Computed values

GGA-PBE run on C5 Ta2 Zr3 (R-3m, rhombohedral) finished: unit cell volume (hexagonal axes, 30 atoms) = 366.9 Å³
rev-vdW-DF2 run on Br2 Pt1 Se1 (P21/m, monoclinic) finished: unit cell volume (8 atoms) = 204.4 Å³
rev-vdW-DF2 run on SnBiSe3 (R-3) finished: unit cell volume (hexagonal axes, Z = 6) = 881.6 Å³
r²SCAN run on Ni6Zn2CN (P4/mmm) finished: unit cell volume = 103.6 Å³, number of atoms in the cell = 10, volume per atom = 10.36 Å³
PET-OMAD-S (machine-learned potential) run on ScPb (Cmcm) finished: unit cell volume = 196.1 Å³, number of atoms in the cell = 8
GGA-PBEsol run on In1 Lu1 Y1 Zn1 (I4/mmm, tetragonal) finished: unit cell volume = 364.7 Å³, number of formula units Z = 4
r²SCAN run on In1 Pt1 Sc1 (Pnma, orthorhombic) finished: unit cell volume = 237.1 Å³, number of atoms in the cell = 12, volume per atom = 19.76 Å³
rigid-ion Morse (force field) run on low quartz (SiO2) finished: unit cell volume = 114.1 Å³, number of formula units Z = 3
r²SCAN run on Au4 Ba2 Ge1 Si3 (P-4m2, tetragonal) finished: unit cell volume = 216.6 Å³, number of atoms in the cell = 10
r²SCAN+rVV10 run on Ca1 La2 Se4 (P2/m, monoclinic) finished: unit cell volume = 219.3 Å³, number of atoms in the cell = 7
r²SCAN run on Mo1 O12 Os1 Re2 (P4/mmm, tetragonal) finished: unit cell volume = 211.7 Å³, number of atoms in the cell = 16, volume per atom = 13.23 Å³
DFT-LDA run on L12 Pt3Sn finished: unit cell volume (Z = 1) = 63.04 Å³, volume per atom = 15.76 Å³